PET-OMat-S (machine-learned potential) predicts that Mg2LaCd3 (space group Amm2) has an elastic Debye temperature of 159.6 K.